First-principles data

Formula & Space group & Case & Functional & Remark & Result \\
\hline
monoclinic InSe & C2/m & Sb on Se's site & r2SCAN+rVV10 with HSE06 band edges & further charges may be stable & zero-phonon energy for electron capture at a centre of charge 0 1.35 eV; reorganization energy for electron capture by the q = 0 defect 0.31 eV; average phonon energy for electron capture in charge state 0 17 meV; Huang–Rhys factor (lower bound) for electron capture in the 0 charge state 18.1; classical activation energy for non-radiative electron capture by a centre of charge 0 0.89 eV; emission peak energy for radiative electron capture in charge state 0 1.05 eV \\
Nd$_{6}$SbO$_{12}$ & R$\bar{3}$ & - & r2SCAN & 4f moments left out & net magnetization 0.05 Bohr magnetons per atom \\
CuLaCa & I4mm & - & r2SCAN+rVV10 & - & mean Bader effective charge Q$_{B}$ of Ca 1.15 e; mean Bader effective charge Q$_{B}$ of La 0.47 e; mean Bader effective charge Q$_{B}$ of Cu -1.62 e \\
C$_{4}$H$_{9}$NO$_{4}$S & Pc & - & r2SCAN+rVV10 & - & C 2p electron count per atom (filled states) 2.4; C 2p-band center vs. VBM (occupied states) -5.78 eV; H 1s electron count per atom (filled states) 0.5; H 1s-band center vs. VBM (occupied states) -6.68 eV; O 2p electron count per atom (filled states) 4.7; O 2p-band center vs. VBM (occupied states) -3.69 eV \\
FeSc$_{2}$Y & P2$_{1}$/m & - & r2SCAN & - & Y 4d electron count per atom (filled states) 2.3; band center ε_4d − E$_{F}$ of occupied Y states -1.37 eV; Sc 3d electron count per atom (filled states) 1.8; band center ε_3d − E$_{F}$ of occupied Sc states -1.22 eV; Fe 3d electron count per atom (filled states) 6.9; band center ε_3d − E$_{F}$ of occupied Fe states -2.20 eV \\
Al$_{7}$C$_{3}$N$_{3}$ & P6$_{3}$mc & for T = 600 K & r2SCAN & - & median mean free path of heat-carrying phonons 19 nm; median group speed of heat-conducting phonon modes 5.1 km/s; κ-weighted median phonon relaxation time 3.8 ps \\
Ba$_{2}$YC$_{2}$O$_{6}$F$_{3}$ & Pbcn & F-site vacancy (VF), 4c site (0, 0.1, 0.25) & DD-RSH-CAM & further charges may be stable & transition level ε(1+/0) measured from the VBM 7.28 eV; transition level ε(1+/0) measured down from the CBM 2.84 eV; transition level ε(0/1-) measured from the VBM 8.28 eV; transition level ε(0/1-) measured down from the CBM 1.84 eV \\
GdScSi & I4/mmm & - & r2SCAN & - & lightness in the CIE L*a*b* color space 75; CIE 1976 a* coordinate 0.00; color parameter b* 5; CIELAB chroma C* 5 \\